Calculated properties

r2SCAN+rVV10 with HSE06 band edges run on Ca8AsP3I4 [R-3m], missing iodine atom, Wyckoff 9d, x = 0.5, y = 0, z = 0.5, optimal growth conditions for forming this defect finished: formation energy with Fermi level in mid gap = 0.60 eV
r2SCAN run on Au4Ho [I4/m] (remark: 4f levels left out) finished: calculated band gap = 0.0 eV